DFT results

[r2SCAN meta-GGA] M-YNbO₄: net magnetic moment = 0.00 μB per formula unit
[r2SCAN meta-GGA] PuPt₂Si₂ (P4/nmm): net magnetic moment = 0.00 μB per formula unit
[r2SCAN meta-GGA] Pt₂Cu₃Be₁₂Ge (Imm2): net magnetic moment = 0.00 μB per formula unit
[r2SCAN meta-GGA] PuOTe (P4/nmm): net magnetic moment = 0.00 μB per formula unit
[DFT (PBEsol)] Mn2Pt3Ni3 (P1): net magnetic moment = 0.00 μB per formula unit
[r2SCAN meta-GGA] K₂NaMnF₆ (I4/mmm) (remark: the magnetic order is undecided): net magnetic moment = 4.0 μB per formula unit
[DFT (PBE)] CsAu₃ (P6/mmm): net magnetic moment = 0.00 μB per formula unit
[DFT (PBE)] K3Au3Sb2 (R-3m): net magnetic moment = 0.00 μB per formula unit
[DFT-LDA] FeGe₂ (C2/m): net magnetic moment = 0.39 μB per formula unit
[r2SCAN meta-GGA] LuBiO₃ (R3c): net magnetic moment = 0.00 μB per formula unit
[r2SCAN meta-GGA] Li₂NiCuP₂ (P-4m2): net magnetic moment = 0.00 μB per formula unit
[vdW-DF3-opt2] β-GaSe (P6₃/mmc): net magnetic moment = 0.00 μB per formula unit
[r2SCAN meta-GGA] Cu₃Mn₃Te₈ (R-3m): net magnetic moment = 10.19 μB per formula unit
[OFR2] ScMnRuGe₂ (I-4m2) (remark: another spin order may be lower): net magnetic moment = 2.80 μB per formula unit
[HSE06 hybrid DFT] La₂CoMnO₆ (P2₁/c): net magnetic moment = 6.0 μB per formula unit
[r2SCAN meta-GGA] InS (I4/mmm): net magnetic moment = 0.00 μB per formula unit
[r²SCAN+rVV10] CsVBr3 (P63/mmc) (remark: other calculations of this phase find no net moment): net magnetic moment = 3.0 μB per formula unit
[HSE06 hybrid DFT] Au₄CoSn₂S₇ (C2) (remark: not the ground state): net magnetic moment = 3.00 μB per formula unit
[r2SCAN meta-GGA] Ca₄Ni₃O₁₀ (P2₁/c): net magnetic moment = 0.00 μB per formula unit
[HSE06 hybrid DFT] Zn2AuBS4 (I-42m): net magnetic moment = 0.00 μB per formula unit
[DFT (PBEsol)] RaIrPtO₆ (P-31c) (remark: another spin order may be lower): net magnetic moment = 0.99 μB per formula unit
[revPBE] TaVCN (P4/mmm) (remark: another spin order may be lower): net magnetic moment = 0.70 μB per formula unit
[r²SCAN+rVV10] Ba₂HgAs₂ (Cmc2₁): net magnetic moment = 0.00 μB per formula unit
[DFT (PBE)] TlAsS2 (R-3m): net magnetic moment = 0.00 μB per formula unit
[r2SCAN meta-GGA] MgScCrS₄ (Imma): net magnetic moment = 0.00 μB per formula unit
[DFT (PBEsol)] Ni₂AlP (P2₁/c): net magnetic moment = 0.00 μB per formula unit
[HSE06 hybrid DFT] LaNbO₃(TeO₃) (P-1): net magnetic moment = 0.00 μB per formula unit
[HSE06+D3] ThS₂Cl₂ (C2/m): net magnetic moment = 0.00 μB per formula unit
[r2SCAN meta-GGA] Bi₂O₂Se (I4/mmm): net magnetic moment = 0.00 μB per formula unit
[HSE06 hybrid DFT] BaIrPdO6 (P312) (remark: other calculations of this phase find no net moment): net magnetic moment = 3.00 μB per formula unit
[DFT (PBEsol)] MnRu₅Al₄ (P4/mmm) (remark: other calculations of this phase find no net moment): net magnetic moment = 2.20 μB per formula unit
[DFT (PBEsol)] Sr4CoAu (P4/mmm): net magnetic moment = 0.04 μB per formula unit